- Mg3BN3 (magnesium boronitride) in P4/mmm: HSE06 + SOC intrinsic a-axis thermopower at 900 K -168 μV/K, intrinsic c-axis thermopower at 900 K -715 μV/K
- silver magnesium oxide Ag2MgO4 in I4_1/a: r²SCAN + SOC (remark: The undoped crystal's own electrons and holes change the coefficient by 10 μV/K or more up to 10¹⁸ per cm³ at 900 K, and the second set's often at heavier doping and lower temperature too. Those values hang on the gap, and on giving electrons and holes the same relaxation time. r2SCAN usually makes a gap too narrow; The holes are so heavy that they may hop rather than move in bands, which the calculation assumes) 900 K thermoelectric power (TEP) without doping -516 μV/K